Calculated properties

r2SCAN+U predicts that Ag7NiF12 (R-3) has a unit cell volume (hexagonal axes, Z = 3) of 1220 Å³ and a volume per atom of 20.33 Å³.

PET-OMAD-S (machine-learned potential) predicts that orthorhombic RbCd3ZnPAs2 (Pmm2, No. 25) has a unit cell volume (8 atoms) of 194.5 Å³ and a volume per atom of 24.31 Å³.

r2SCAN+rVV10 gives rhombohedral Ti3CN (R3m, No. 160) a unit cell volume (hexagonal axes) of 172.5 Å³ and a number of atoms in the cell of 15.

r²SCAN gives hexagonal Ti (P6/mmm, No. 191) a unit cell volume of 51.04 Å³ and a number of atoms in the cell of 3.